Simulation summary

- amorphous HfO2 on monolayer WSe2: dielectric-dependent PBE0 (remark: a learned potential made the glass; this method failed its lab check) calculated insulator bandgap E_g 6.232 eV
- amorphous Sc0.6Ti0.4O1.7/SiGe heterojunction: dielectric-dependent PBE0 (remark: a learned potential made the glass; this method failed its lab check) calculated insulator bandgap E_g 5.233 eV